According to r2SCAN+rVV10 shifted to the HSE06 gap, HgCdS$_{2}$ (P3m1, #156) has a computed optical absorption onset relative to E$_{g}$ of 0.03 eV, a threshold energy for direct absorption of 10 per micrometer of 2.51 eV, a direct absorption coefficient at 589 nm of 7.9 per μm and an ideal PCE at 0.5 μm absorber thickness (direct transitions only) of 32.0 %. At the PBEsol+SOC level, A15 Nb$_{3}$Ir shows a plasma frequency of 3.8 eV, a square root of the mean-square Fermi velocity of 0.33 ×10⁶ m/s, a DOS at E$_{F}$ summed over both spin channels of 0.85 per eV per atom, a λ of 0.74, a transport EPC parameter of 0.74 and a median phonon energy weighted by α_tr²F(ω)/ω of 18 meV. At the HSE06 level, C$_{13}$H$_{8}$Br$_{2}$INO (P$\bar{1}$, #2) shows a computed smallest direct band-gap energy E$_{g}$,dir of 2.81 eV, a computed E$_{g}$^SOC of 2.77 eV and a computed minimum direct band gap with spin-orbit coupling of 2.79 eV. According to r2SCAN+rVV10, 2H-WSe$_{2}$ has a highest principal lattice thermal conductivity (LTC) at 300 K from an r2SCAN phonon BTE calculation of 57.66 W m-1 K-1. According to r²SCAN, CaPtPb$_{2}$O$_{6}$ (Cmmm, #65) (+4.5% uniaxial strain along [100], other dimensions held) (remark: without LO-TO splitting) has a top zone-centre optical mode of 573 cm⁻¹. According to HSE06, K$_{2}$CuP (Cmcm, #63) has a computed smallest direct band-gap energy E$_{g}$,dir of 1.99 eV and a computed E$_{g}$^SOC of 1.88 eV. According to r²SCAN, Ba2 O6 Ru1 Sc1 (Fm-3m) has a 1D u$_{rms}$(Ba) at 0 K of 0.034 Å, a 1D u$_{rms}$(Sc) at 0 K of 0.040 Å, a 1D u$_{rms}$(Ru) at 0 K of 0.028 Å and a 1D u$_{rms}$(O) at 0 K of 0.057 Å. According to r2SCAN with HSE06 band edges, a H interstitial defect in Cd$_{5}$OS$_{4}$ (I$\bar{4}$m2, #119) (in the growth that favours it most) has a formation energy E$_{f}$ of the defect with charge +1 for a Fermi level at the top of the valence band of -1.33 eV and a formation energy E$_{f}$ of the defect with charge 0 for a Fermi level at the top of the valence band of 0.39 eV.